| crystal | space group | functional | result |
|---|---|---|---|
| GaAlB2As4 | Ima2, orthorhombic | GGA-PBEsol | hole conductivity effective mass (directional harmonic mean) 0.194 mₑ; relative energy E_rel (reference: Amm2 ordering) 18.02 meV per atom |
| CsRbZn2P2 | P-3m1, trigonal | r2SCAN+D3(BJ)-ATM | hole conductivity effective mass (directional harmonic mean) 0.223 mₑ |